formula  space group  system  functional  result
Ba2Se3  I41md  -  DFT (LDA)  mean atomic volume 29.6 A^3/atom
Hf$_2$TiAu  P4/mmm, No. 123  -  DFT (r2SCAN)  hafnium electric field gradient (EFG) asymmetry parameter 0.00; principal EFG component V$_{zz}$ at the Ti site 1.06 ×10²¹ V/m²; titanium electric field gradient (EFG) asymmetry parameter 0.00
niobium(IV) oxide  P2$_1$/c, No. 14  -  HSE06 + SOC  undoped Seebeck coefficient at 600 K in the density-of-states scattering model -920 μV K⁻¹; undoped Seebeck coefficient at 900 K in the density-of-states scattering model -642 μV K⁻¹
Sr$_3$Nb$_2$O$_7$  I4/mmm, No. 139  -  DFT (r2SCAN)  VLT (10 nm film) 93 %; spectral width of the indefinite-permittivity range 0.57 eV; absorptive part ε$_2$ of the interband dielectric function averaged from 800 to 2500 nm 6.8
NaLi$_3$Pb$_2$O$_6$  C2/m, No. 12  -  DFT (r2SCAN)  hole effective mass at 2° from the normal to the bc plane 2.1 m_e; hole mass 2° off the c-axis 3.1 m_e; hole effective mass along the b axis 5.0 m_e
Ba$_2$Ga$_5$Ge$_3$  P$\bar{4}$m2, No. 115  -  DFT (r2SCAN)  L* 82; redness (a*) -2; CIE 1976 b* coordinate -1; C* value in CIELAB color space 2
CaGeN  P4/nmm  -  r2SCAN, intrinsic part, bands filled at 300 K  spin Hall conductivity σ$_{SH}$ from the r2SCAN meta-GGA 51 ħ/e S/cm; r2SCAN spin Hall conductivity with spin polarization parallel to the spin current 81 ħ/e S/cm
Sr$_2$Ni$_3$IrAs$_4$  P$\bar{4}$m2, No. 115  193Ir Mössbauer spectrum  DFT (r2SCAN)  Ir Mössbauer isomer shift with respect to iridium metal -0.73 mm/s